First-principles data

Formula, Space group, Theory, Width of hyperbolic range [eV], Mean interband ε2 from 800 to 2500 nm
Mg5Rh2, Ibam, DFT-r2SCAN, 0.00, 35
In3 Ni1 Rh2, P-3m1, DFT-r2SCAN, 0.00, 20
Ge1 Sb2 Se3 Y6, C2/m, r2SCAN+rVV10, 0.00, 3.0
Mg5Ag4Bi, P4/mmm, DFT-r2SCAN, 0.00, 59
Ca1 In4 La1 Pd2, Amm2, DFT-r2SCAN, 0.00, 35
Al4 Au1 La2 Zn3, P-4m2, DFT-r2SCAN, 0.00, 28
Cu4 Ga3 Ni1 Y2, P-4m2, DFT-r2SCAN, 0.00, 40
Ni7ZnP2, I4/mmm, DFT-r2SCAN, 0.00, 44
Ag2 Ca1 La1, P4/mmm, DFT-r2SCAN, 0.00, 29
Ge1 Ni4 P3 Sr2, P4mm, DFT-r2SCAN, 0.00, 24
N2 Ta1 Y1, R-3m, DFT-r2SCAN, 0.10, 35
In1 Mn4 Zr5, P4/mmm, DFT-r2SCAN, 0.00, 43